We ran r2SCAN on Sc3FeIn3Ge2 (space group P-62m) and found that its main component V$_{zz}$ of the EFG tensor at Sc is -0.91 ×10²¹ V/m², its η of the EFG at Sc is 0.63, its modulus of the scandium nuclear quadrupole coupling e²Qq/h is 4.86 MHz, its highest-frequency Sc NQR line is 0.998 MHz, its main component V$_{zz}$ of the EFG tensor at Fe is 1.77 ×10²¹ V/m² and its η of the EFG at Fe is 0.16.

We ran r2SCAN on Fe8Co2Rh (space group C2/m) and found that its main component V$_{zz}$ of the EFG tensor at Co is -1.63 ×10²¹ V/m², its η of the EFG at Co is 0.36, its modulus of the cobalt nuclear quadrupole coupling e²Qq/h is 16.6 MHz, its highest-frequency Co NQR line is 3.50 MHz, its main component V$_{zz}$ of the EFG tensor at Rh is -0.68 ×10²¹ V/m² and its η of the EFG at Rh is 0.03.

When monoclinic Nb$_2$MoS$_6$ (space group C2/m) is calculated with r²SCAN+rVV10, the main component V$_{zz}$ of the EFG tensor at Mo is -10.7 ×10²¹ V/m², the η of the EFG at Mo is 0.29, the modulus of the molybdenum nuclear quadrupole coupling e²Qq/h is 5.68 MHz, the highest-frequency Mo NQR line is 1.68 MHz, the main component V$_{zz}$ of the EFG tensor at Nb is -6.33 ×10²¹ V/m² and the η of the EFG at Nb is 0.24.

We ran r2SCAN on RbAmO2(CO3) (space group P63/mmc) and found that its main component V$_{zz}$ of the EFG tensor at Rb is -0.29 ×10²¹ V/m², its η of the EFG at Rb is 0.79, its modulus of the rubidium nuclear quadrupole coupling e²Qq/h is 0.952 MHz, its highest-frequency Rb NQR line is 0.524 MHz, its main component V$_{zz}$ of the EFG tensor at C is 2.94 ×10²¹ V/m² and its η of the EFG at C is 0.05.

When orthorhombic AgBi$_2$RuO$_8$ (space group Cmmm) is calculated with r2SCAN, the main component V$_{zz}$ of the EFG tensor at Ag is 7.61 ×10²¹ V/m², the η of the EFG at Ag is 0.62, the main component V$_{zz}$ of the EFG tensor at Bi is 21.5 ×10²¹ V/m², the η of the EFG at Bi is 0.35, the modulus of the bismuth nuclear quadrupole coupling e²Qq/h is 219 MHz and the highest-frequency Bi NQR line is 36.2 MHz.

When tetragonal nitrogen (N) (space group P4$_2$/mnm) is calculated with r²SCAN+rVV10, the main component V$_{zz}$ of the EFG tensor at N is -11.5 ×10²¹ V/m², the η of the EFG at N is 0.00, the modulus of the nitrogen nuclear quadrupole coupling e²Qq/h is 5.68 MHz and the highest-frequency N NQR line is 4.26 MHz.

We ran r2SCAN on orthorhombic Pt$_2$MnGe (space group Cmcm) and found that its main component V$_{zz}$ of the EFG tensor at Mn is 2.99 ×10²¹ V/m², its η of the EFG at Mn is 0.44, its modulus of the manganese nuclear quadrupole coupling e²Qq/h is 23.9 MHz, its highest-frequency Mn NQR line is 6.92 MHz, its main component V$_{zz}$ of the EFG tensor at Ge is -8.10 ×10²¹ V/m² and its η of the EFG at Ge is 0.47.

When tetragonal CaAg$_2$Si$_2$ (space group P4/nmm) is calculated with r2SCAN, the main component V$_{zz}$ of the EFG tensor at Ca is 1.21 ×10²¹ V/m², the η of the EFG at Ca is 0.00, the modulus of the calcium nuclear quadrupole coupling e²Qq/h is 1.19 MHz and the highest-frequency Ca NQR line is 0.256 MHz.

When SrPd4Al6 (space group P-6m2) is calculated with r2SCAN, the main component V$_{zz}$ of the EFG tensor at Sr is -3.79 ×10²¹ V/m², the η of the EFG at Sr is 0.00, the modulus of the strontium nuclear quadrupole coupling e²Qq/h is 27.9 MHz and the highest-frequency Sr NQR line is 4.65 MHz.

When rhombohedral NiSc$_7$Cl$_{12}$ (space group R$\bar{3}$) is calculated with r2SCAN, the main component V$_{zz}$ of the EFG tensor at Ni is -0.81 ×10²¹ V/m², the η of the EFG at Ni is 0.00, the modulus of the nickel nuclear quadrupole coupling e²Qq/h is 3.19 MHz and the highest-frequency Ni NQR line is 1.59 MHz.

When monoclinic Sc$_4$CoAu (space group C2/c) is calculated with r2SCAN, the main component V$_{zz}$ of the EFG tensor at Co is 8.24 ×10²¹ V/m², the η of the EFG at Co is 0.67, the modulus of the cobalt nuclear quadrupole coupling e²Qq/h is 83.7 MHz and the highest-frequency Co NQR line is 17.1 MHz.

When monoclinic C$_7$H$_5$N$_4$Tl (space group C2/c) is calculated with r²SCAN+rVV10, the main component V$_{zz}$ of the EFG tensor at Tl is 8.29 ×10²¹ V/m² and the η of the EFG at Tl is 0.27.

When tetragonal C$_8$H$_4$CuN$_4$NiS$_4$ (space group P4$_2$/mmc) is calculated with r²SCAN+rVV10, the main component V$_{zz}$ of the EFG tensor at Cu is -2.50 ×10²¹ V/m², the η of the EFG at Cu is 0.00, the modulus of the copper nuclear quadrupole coupling e²Qq/h is 13.3 MHz, the highest-frequency Cu NQR line is 6.64 MHz, the main component V$_{zz}$ of the EFG tensor at Ni is -16.7 ×10²¹ V/m² and the η of the EFG at Ni is 0.19.

We ran r2SCAN on monoclinic LuRu$_3$O$_9$ (space group P2$_1$/m) and found that its main component V$_{zz}$ of the EFG tensor at Lu is -5.39 ×10²¹ V/m², its η of the EFG at Lu is 0.78, its modulus of the lutetium nuclear quadrupole coupling e²Qq/h is 455 MHz and its highest-frequency Lu NQR line is 91.1 MHz.

We ran r²SCAN+U on monoclinic MnSb$_2$O$_6$Se (space group C2/c) and found that its main component V$_{zz}$ of the EFG tensor at Mn is -10.5 ×10²¹ V/m², its η of the EFG at Mn is 0.94, its modulus of the manganese nuclear quadrupole coupling e²Qq/h is 84.0 MHz, its highest-frequency Mn NQR line is 22.4 MHz, its main component V$_{zz}$ of the EFG tensor at Sb is -33.9 ×10²¹ V/m² and its η of the EFG at Sb is 0.26.

We ran r2SCAN on Hf3NiPd3As4 (space group Pm) and found that its main component V$_{zz}$ of the EFG tensor at Ni is 4.01 ×10²¹ V/m², its η of the EFG at Ni is 0.32, its modulus of the nickel nuclear quadrupole coupling e²Qq/h is 15.7 MHz and its highest-frequency Ni NQR line is 7.99 MHz.

We ran r2SCAN on CsH4F5 (space group I41/a) and found that its main component V$_{zz}$ of the EFG tensor at Cs is 0.87 ×10²¹ V/m², its η of the EFG at Cs is 0.00, its modulus of the cesium nuclear quadrupole coupling e²Qq/h is 0.072 MHz, its highest-frequency Cs NQR line is 0.015 MHz, its main component V$_{zz}$ of the EFG tensor at H is 2.91 ×10²¹ V/m² and its η of the EFG at H is 0.01.

When K3MnN3 (space group C2/m) is calculated with r2SCAN, the main component V$_{zz}$ of the EFG tensor at Mn is 5.23 ×10²¹ V/m², the η of the EFG at Mn is 0.44, the modulus of the manganese nuclear quadrupole coupling e²Qq/h is 41.7 MHz and the highest-frequency Mn NQR line is 12.1 MHz.

We ran r2SCAN on monoclinic Y$_4$CoSe$_2$S (space group P2/m) and found that its main component V$_{zz}$ of the EFG tensor at Co is 4.90 ×10²¹ V/m², its η of the EFG at Co is 0.43, its modulus of the cobalt nuclear quadrupole coupling e²Qq/h is 49.8 MHz, its highest-frequency Co NQR line is 10.5 MHz, its main component V$_{zz}$ of the EFG tensor at S is -1.43 ×10²¹ V/m² and its η of the EFG at S is 1.

When hexahydroborite (Ca[B(OH)$_4$]$_2$·2H$_2$O) is calculated with r²SCAN+rVV10, the main component V$_{zz}$ of the EFG tensor at Ca is -0.86 ×10²¹ V/m², the η of the EFG at Ca is 0.69, the modulus of the calcium nuclear quadrupole coupling e²Qq/h is 0.844 MHz, the highest-frequency Ca NQR line is 0.172 MHz, the main component V$_{zz}$ of the EFG tensor at B is -0.193 ×10²¹ V/m² and the η of the EFG at B is 0.80.

When trigonal CsHgSbCl$_6$ (space group P312) is calculated with r²SCAN+rVV10, the main component V$_{zz}$ of the EFG tensor at Cs is -4.19 ×10²¹ V/m², the η of the EFG at Cs is 0.00, the modulus of the cesium nuclear quadrupole coupling e²Qq/h is 0.348 MHz, the highest-frequency Cs NQR line is 0.075 MHz, the main component V$_{zz}$ of the EFG tensor at Sb is -0.099 ×10²¹ V/m² and the η of the EFG at Sb is 0.00.

When trigonal RbLiRuCl$_6$ (space group P312) is calculated with r²SCAN+rVV10, the main component V$_{zz}$ of the EFG tensor at Rb is -3.50 ×10²¹ V/m², the η of the EFG at Rb is 0.00, the modulus of the rubidium nuclear quadrupole coupling e²Qq/h is 11.3 MHz, the highest-frequency Rb NQR line is 5.64 MHz, the main component V$_{zz}$ of the EFG tensor at Li is 0.018 ×10²¹ V/m² and the η of the EFG at Li is 0.00.

When monoclinic Rh$_4$SiSb$_3$ (space group Pm) is calculated with r2SCAN, the main component V$_{zz}$ of the EFG tensor at Si is 4.61 ×10²¹ V/m² and the η of the EFG at Si is 0.48.

We ran r²SCAN+rVV10 on CuSnSb2 (space group I-42d) and found that its main component V$_{zz}$ of the EFG tensor at Cu is 0.26 ×10²¹ V/m², its η of the EFG at Cu is 0.00, its modulus of the copper nuclear quadrupole coupling e²Qq/h is 1.36 MHz, its highest-frequency Cu NQR line is 0.682 MHz, its main component V$_{zz}$ of the EFG tensor at Sn is 0.85 ×10²¹ V/m² and its η of the EFG at Sn is 0.00.

When PbPdSi(P2O7)2 (space group P21/m) is calculated with r2SCAN, the main component V$_{zz}$ of the EFG tensor at Pb is -17.6 ×10²¹ V/m², the η of the EFG at Pb is 0.71, the main component V$_{zz}$ of the EFG tensor at Si is 1.10 ×10²¹ V/m² and the η of the EFG at Si is 0.16.

We ran r2SCAN on tetragonal YNi$_2$Sn$_2$ (space group I4/mmm) and found that its main component V$_{zz}$ of the EFG tensor at Y is -1.13 ×10²¹ V/m², its η of the EFG at Y is 0.00, its main component V$_{zz}$ of the EFG tensor at Ni is 0.33 ×10²¹ V/m², its η of the EFG at Ni is 0.00, its modulus of the nickel nuclear quadrupole coupling e²Qq/h is 1.31 MHz and its highest-frequency Ni NQR line is 0.655 MHz.

We ran r²SCAN+U on Mn2OF3 (space group Pnma) and found that its main component V$_{zz}$ of the EFG tensor at O is -6.92 ×10²¹ V/m², its η of the EFG at O is 0.39, its modulus of the oxygen nuclear quadrupole coupling e²Qq/h is 4.28 MHz and its highest-frequency O NQR line is 1.25 MHz.

We ran r2SCAN on Mg3Ir2P2 (space group Cmcm) and found that its main component V$_{zz}$ of the EFG tensor at P is 5.37 ×10²¹ V/m² and its η of the EFG at P is 0.04.

When cubic Ni$_2$Pd (space group Fd$\bar{3}$m) is calculated with r2SCAN, the main component V$_{zz}$ of the EFG tensor at Ni is 0.66 ×10²¹ V/m², the η of the EFG at Ni is 0.00, the modulus of the nickel nuclear quadrupole coupling e²Qq/h is 2.57 MHz, the highest-frequency Ni NQR line is 1.28 MHz and the main component V$_{zz}$ of the EFG tensor at Pd is 0.00 ×10²¹ V/m².

We ran r²SCAN+rVV10 on C10H16N4O7Zn (space group P-1) and found that its main component V$_{zz}$ of the EFG tensor at Zn is -5.31 ×10²¹ V/m², its η of the EFG at Zn is 0.69, its modulus of the zinc nuclear quadrupole coupling e²Qq/h is 15.7 MHz and its highest-frequency Zn NQR line is 4.36 MHz.

When hexagonal V$_2$Cr$_3$Ge (space group P6$_3$/mmc) is calculated with r2SCAN, the main component V$_{zz}$ of the EFG tensor at V is -1.96 ×10²¹ V/m², the η of the EFG at V is 0.00, the modulus of the vanadium nuclear quadrupole coupling e²Qq/h is 2.47 MHz, the highest-frequency V NQR line is 0.529 MHz, the main component V$_{zz}$ of the EFG tensor at Cr is 4.93 ×10²¹ V/m² and the η of the EFG at Cr is 0.81.

When trigonal Rb$_3$Na$_2$RhF$_9$ (space group P$\bar{3}$m1) is calculated with r2SCAN, the main component V$_{zz}$ of the EFG tensor at Na is 0.27 ×10²¹ V/m², the η of the EFG at Na is 0.01, the modulus of the sodium nuclear quadrupole coupling e²Qq/h is 0.669 MHz, the highest-frequency Na NQR line is 0.334 MHz, the main component V$_{zz}$ of the EFG tensor at Rh is -26.3 ×10²¹ V/m² and the η of the EFG at Rh is 0.04.